Simulation summary

formula & space group & case & method & largest In–ligand distance in the first coordination shell [Å] & strain perpendicular to the (001) plane [%] \\
\hline
monoclinic GaIn₃AsPSb₂ & No. 8 & -1.5% biaxial strain in the (001) plane & r²SCAN & 2.818 & 1.263 \\